| Crystal | Symmetry | Theory | Remark | Pugh's ratio B/G | Longitudinal speed of sound [km s⁻¹] | Transverse wave speed c_T [km s⁻¹] | Debye sound velocity v_D [km s⁻¹] | T_Debye [K] | κ_min [W m-1 K-1] |
|---|---|---|---|---|---|---|---|---|---|
| Sc4Sb2PS | P2/m | DFT (r2SCAN) | metallic, and in good metals electrons carry most of the heat | 1.58 | 5.76 | 3.37 | 3.74 | 400 | 0.90 |
| Ba3Mg7Sn4 | C2/m | DFT (r2SCAN) | metallic, and in good metals electrons carry most of the heat | 1.38 | 4.11 | 2.49 | 2.76 | 266 | 0.53 |
| MoO(PO4) | Pnma | r²SCAN+U | - | 1.53 | 5.53 | 3.27 | 3.62 | 461 | 1.2 |
| BaCr10S16 | P-1 | DFT (r2SCAN) | - | 1.58 | 5.46 | 3.20 | 3.55 | 396 | 0.93 |
| CaLa2GaN | P4/mmm | r²SCAN+rVV10 | metallic, and in good metals electrons carry most of the heat | 1.48 | 4.91 | 2.93 | 3.24 | 331 | 0.71 |
| Mg3IrPd2Ga3 | P-62m | DFT (r2SCAN) | metallic, and in good metals electrons carry most of the heat | 2.55 | 4.56 | 2.31 | 2.59 | 306 | 0.80 |
| Ti10CrBi4Sb | I422 | DFT (r2SCAN) | metallic, and in good metals electrons carry most of the heat | 1.85 | 4.69 | 2.63 | 2.92 | 326 | 0.77 |
| BaNd2Ti3O10 | Cmcm | DFT (r2SCAN) | - | 2.04 | 6.42 | 3.49 | 3.89 | 492 | 1.3 |
| Pd4Zn3Si | I4/mmm | DFT (r2SCAN) | metallic, and in good metals electrons carry most of the heat | 5.32 | 4.60 | 1.78 | 2.02 | 251 | 0.79 |
| LaLu3S6 | P21/m | DFT (r2SCAN) | - | 1.99 | 4.60 | 2.53 | 2.82 | 295 | 0.67 |
| Ca2PF | Pmmn | DFT (r2SCAN) | - | 1.71 | 6.45 | 3.70 | 4.11 | 442 | 1.0 |
| CrPS3 | Pnma | r²SCAN+rVV10 | - | 1.46 | 4.25 | 2.54 | 2.81 | 311 | 0.72 |
| Pd6Au5Sb | Immm | DFT (r2SCAN) | metallic, and in good metals electrons carry most of the heat | 4.03 | 3.78 | 1.63 | 1.84 | 215 | 0.60 |
| Ba3MgSb2O9 | P63/mmc | DFT (r2SCAN) | - | 1.93 | 5.43 | 3.01 | 3.35 | 411 | 1.1 |
| Er5Mo2O12 | C2 | r²SCAN+U | - | 2.36 | 5.73 | 2.98 | 3.33 | 424 | 1.2 |
| C6H10INO2 | P-1 | r²SCAN+rVV10 | - | 1.93 | 3.08 | 1.71 | 1.90 | 264 | 0.79 |
| Y4Fe3Al16 | P4/mmm | DFT (r2SCAN) | metallic, and in good metals electrons carry most of the heat | 1.31 | 6.79 | 4.18 | 4.61 | 525 | 1.2 |
| Cu2PSe3 | Imm2 | DFT (r2SCAN) | metallic, and in good metals electrons carry most of the heat | 2.34 | 4.37 | 2.28 | 2.55 | 277 | 0.66 |
| MnPd5Sb | P4/mmm | DFT (r2SCAN) | metallic, and in good metals electrons carry most of the heat | 2.72 | 4.68 | 2.32 | 2.61 | 304 | 0.80 |
| CaVSiO5 | C2/c | r²SCAN+U | - | 1.91 | 8.06 | 4.48 | 4.99 | 663 | 1.9 |
| YMg4Ag | Pmma | DFT (r2SCAN) | metallic, and in good metals electrons carry most of the heat | 2.51 | 4.66 | 2.38 | 2.66 | 278 | 0.64 |
| NdCrOSe2 | C2/m | DFT (r2SCAN) | - | 1.82 | 5.13 | 2.89 | 3.21 | 361 | 0.86 |
| ScFe2In | Pmma | DFT (r2SCAN) | metallic, and in good metals electrons carry most of the heat | 1.69 | 5.09 | 2.93 | 3.25 | 376 | 0.92 |
| Zr4AgIn | Cmmm | DFT (r2SCAN) | metallic, and in good metals electrons carry most of the heat | 3.19 | 4.22 | 1.98 | 2.23 | 238 | 0.58 |
| C12H12Cu3N8 | P-1 | r²SCAN+rVV10 | - | 1.70 | 4.27 | 2.46 | 2.73 | 381 | 1.1 |
| C11H16ClN5O2 | Cc | r²SCAN+rVV10 | - | 1.96 | 3.84 | 2.12 | 2.36 | 343 | 1.1 |
| Rb2(O2)Br | C2/m | r²SCAN+rVV10 | - | 2.82 | 2.91 | 1.43 | 1.60 | 157 | 0.35 |
| V5W3O20 | P1 | r²SCAN+U | - | 2.31 | 6.02 | 3.15 | 3.53 | 450 | 1.3 |
| LaCu3P2 | C2/m | DFT (r2SCAN) | metallic, and in good metals electrons carry most of the heat | 2.46 | 4.56 | 2.34 | 2.62 | 307 | 0.80 |
| Mn5Ni | Amm2 | DFT (r2SCAN) | metallic, and in good metals electrons carry most of the heat | 1.65 | 5.01 | 2.90 | 3.22 | 403 | 1.1 |
| Mg2Fe3Sn | R-3m | DFT (r2SCAN) | metallic, and in good metals electrons carry most of the heat | 1.72 | 5.33 | 3.05 | 3.39 | 396 | 0.98 |
| C14H10N2NiO4S4 | P-1 | r²SCAN+rVV10 | - | 2.25 | 4.41 | 2.33 | 2.61 | 350 | 1.0 |